Calculated properties

CuAtO3(OH) (Pnma) by r2SCAN+U -> E_above_hull 0.0 meV per atom, D_calc 6.76 g cm⁻³, ΔHf (incl. SOC) -0.627 eV per atom
trigonal PtFePbO6 (#147) by r2SCAN -> E_above_hull 51 meV per atom, cohesive energy (E_coh) 4.36 eV per atom, D_calc 8.44 g cm⁻³, ΔHf (incl. SOC) -0.978 eV per atom
rhombohedral LiHF2 (#166) by r2SCAN -> E_above_hull 0.0 meV per atom, cohesive energy (E_coh) 3.88 eV per atom, D_calc 2.30 g cm⁻³; vs observed: density = 2.22 g/cm³
cubic ZrPdF6 (#225) by r2SCAN -> E_above_hull 46 meV per atom, cohesive energy (E_coh) 4.89 eV per atom, D_calc 3.56 g cm⁻³
monoclinic BiAgSrS3 (#11) by r2SCAN+rVV10 -> E_above_hull 41 meV per atom, cohesive energy (E_coh) 3.83 eV per atom, D_calc 5.69 g cm⁻³, ΔHf (incl. SOC) -0.956 eV per atom
GaCrSnO6 (P42nm) by r2SCAN -> E_above_hull 123 meV per atom, cohesive energy (E_coh) 4.78 eV per atom, D_calc 5.97 g cm⁻³, ΔHf (incl. SOC) -1.821 eV per atom
trigonal PuCoZnO6 (#163) by r2SCAN+U -> E_above_hull 213 meV per atom, D_calc 7.82 g cm⁻³
rhombohedral Ni2NaAtO6 (#146) by r2SCAN+U -> E_above_hull 77 meV per atom, D_calc 6.36 g cm⁻³, ΔHf (incl. SOC) -0.857 eV per atom